{"formula": "BaPdSb (barium palladium antimonide)", "sg": "I4_1md", "xc": "r²SCAN+rVV10", "energy above hull [meV/atom]": 0.0, "cohesive energy [eV/atom]": 4.17, "states at Fermi level [per eV per atom]": 0.53, "unenhanced Sommerfeld coefficient [mJ/(mol K²)]": 3.72, "density [g/cm³]": 6.94, "formation energy with spin-orbit coupling [eV/atom]": -1.016}